Within r²SCAN, Ba1 Bi2 Mn2 (P-3m1) is found to have a magnetic moment per formula unit of 0.00 μB.
Within GGA-PBEsol, Fe3 Mn3 Pt2 (R-3m) (remark: not the ground state) is found to have a magnetic moment per formula unit of 15.77 μB.
Ge1 Nb3 Se6 (P6_3/mcm) was studied in r²SCAN, where its magnetic moment per formula unit equals 0.00 μB.
Al1 Cu2 In1 S2 Se2 (P1) was studied in r²SCAN, where its magnetic moment per formula unit equals 0.00 μB.
Within GGA-PBEsol, Ba2 O6 Sr1 Ta1 (P1) is found to have a magnetic moment per formula unit of 0.00 μB.
RbLiBeCl4 (Ama2) was studied in GGA-PBE, where its magnetic moment per formula unit equals 0.00 μB.
Within r2SCAN+rVV10, F6 Lu1 Na3 (Pm) is found to have a magnetic moment per formula unit of 0.00 μB.
Within PBEsol+SOC, Ti3CrSe8 (P-3m1) (remark: another spin order may be lower) is found to have a magnetic moment per formula unit of 2.63 μB.
Within GGA-PBEsol, Sc5S6 (C2/m) is found to have a magnetic moment per formula unit of 0.00 μB.
Bi4 Pb7 Se13 (C2/m) was studied in r²SCAN, where its magnetic moment per formula unit equals 0.00 μB.
Co1 Si3 Zr3 (C2/m) was studied in r²SCAN, where its magnetic moment per formula unit equals 0.00 μB.
Within r²SCAN, As3 Cd3 La1 (Ama2) is found to have a magnetic moment per formula unit of 0.00 μB.
Within HSE03, Ag1 Cu1 Ni2 O4 (P-6m2) (remark: another spin order may be lower) is found to have a magnetic moment per formula unit of 2.0 μB.
Be2 Se4 Si1 (I-4) was studied in r2SCAN+rVV10, where its magnetic moment per formula unit equals 0.00 μB.
Within r²SCAN, Cs1 Mo1 S2 (P-43m) is found to have a magnetic moment per formula unit of 0.00 μB.
Within GGA-PBEsol, Mn7AsP3 (P-6m2) (remark: another spin order may be lower) is found to have a magnetic moment per formula unit of 11.84 μB.